DFT results

formula	space group	theory	result
cubic V6AuSn	Pm-3, #200	r2SCAN	imaginary part of the dielectric constant due to interband transitions at 0.5 eV 65; imaginary part of the dielectric constant due to interband transitions at 0.75 eV 50; imaginary part of the dielectric constant due to interband transitions at 1 eV 38; imaginary part of the dielectric constant due to interband transitions at 1.25 eV 40; imaginary part of the dielectric constant due to interband transitions at 1.5 eV 37; imaginary part of the dielectric constant due to interband transitions at 2 eV 27
tetragonal Ca4Pt2N	I4/mmm, #139	r2SCAN	imaginary part of the dielectric constant due to interband transitions at 0.5 eV 18; imaginary part of the dielectric constant due to interband transitions at 0.75 eV 5.3; imaginary part of the dielectric constant due to interband transitions at 1 eV 2.6; imaginary part of the dielectric constant due to interband transitions at 1.25 eV 6.3; imaginary part of the dielectric constant due to interband transitions at 1.5 eV 6.3; imaginary part of the dielectric constant due to interband transitions at 2 eV 12
ZrAlB4	P6/mmm	r2SCAN	imaginary part of the dielectric constant due to interband transitions at 3 eV 14; imaginary part of the dielectric constant due to interband transitions at 5 eV 9.7
MgAu2Al2	Pmmn	r2SCAN	imaginary part of the dielectric constant due to interband transitions at 0.5 eV 31; imaginary part of the dielectric constant due to interband transitions at 0.75 eV 31; imaginary part of the dielectric constant due to interband transitions at 1 eV 23; imaginary part of the dielectric constant due to interband transitions at 1.25 eV 19; imaginary part of the dielectric constant due to interband transitions at 1.5 eV 18; imaginary part of the dielectric constant due to interband transitions at 2 eV 18
cubic NbO	Pm-3m, #221	r2SCAN	imaginary part of the dielectric constant due to interband transitions at 0.5 eV 9.3; imaginary part of the dielectric constant due to interband transitions at 0.75 eV 30; imaginary part of the dielectric constant due to interband transitions at 1 eV 22; imaginary part of the dielectric constant due to interband transitions at 1.25 eV 15; imaginary part of the dielectric constant due to interband transitions at 1.5 eV 15; imaginary part of the dielectric constant due to interband transitions at 2 eV 20
HfPt6In	P4/mmm	r2SCAN	imaginary part of the dielectric constant due to interband transitions at 3 eV 21; imaginary part of the dielectric constant due to interband transitions at 5 eV 9.2
tetragonal HfZrMoPt	P4mm, #99	r2SCAN	imaginary part of the dielectric constant due to interband transitions at 3 eV 18; imaginary part of the dielectric constant due to interband transitions at 5 eV 12
CaScZrPt2	I-4m2	r2SCAN	imaginary part of the dielectric constant due to interband transitions at 3 eV 7.4; imaginary part of the dielectric constant due to interband transitions at 5 eV 9.5